Computed values

We ran r2SCAN meta-GGA on NOSn2Ti6 (C2/m) and found that its shortest Ti–N distance is 2.01 Å, its shortest Ti–O distance is 2.03 Å and its shortest Ti–Sn distance is 2.72 Å.
We ran r2SCAN meta-GGA on Mn9Ta2Zr (R-3m) and found that its shortest Mn–Mn distance is 2.43 Å, its shortest Ta–Mn distance is 2.85 Å and its shortest Zr–Mn distance is 2.90 Å.
We ran r2SCAN meta-GGA on AgCu4Sb3Sr2 (P-4m2) and found that its shortest Cu–Sb distance is 2.56 Å, its shortest Cu–Ag distance is 2.63 Å and its shortest Sr–Sb distance is 3.39 Å.
When LuO6Sr2W (C2/m) is calculated with r2SCAN+U, the shortest W–O distance is 1.92 Å, the shortest Lu–O distance is 2.18 Å and the shortest Sr–O distance is 2.54 Å.